Computed values

crystal, symmetry, system, method, theoretical band gap [eV], experimental value
La3CuO6, #10, -, GW (G0W0 from r2SCAN), 2.5, -
cubic Ca2Si, -, uniaxial strain ε = +4.5% along [001], M05, 1.6, unstrained Ca2Si (Pnma): band gap = 0.9 eV (298 K)
CsLaTiO4, #11, -, hybrid DFT (HSE06), 5.8, -
Zn4GeTe5, #44, -, DD-RSH-CAM with spin-orbit coupling, 1.7, -
TaPt, #63, (010) in-plane biaxial strain of -3%, hybrid DFT (HSE06), 0.0, "unstrained TaPt (phase not stated): band gap = 0 eV (a metal, no gap)"
Tl2SiF6, #225, -, hybrid DFT (HSE06), 6.1, -
W17O47, #10, -, r2SCANh, 0.0, -
rocksalt SrS, -, -, PBE0-1/3, 4.7, "band gap = 4.3 eV (rock salt, indirect)"
CuAu2InTe4, I-42m, -, hybrid DFT (HSE06), 0.0, -
SrGa2, P6/mmm, -, DFT (r2SCAN), 0.0, -
C4H6Cl10Ge4, #2, uniaxial strain ε = +1% along [010], HSE06+D3, 5.4, -
NbRh2Al, P4/mmm, on the lattice of MoRh2Al, hybrid DFT (HSE06), 0.0, -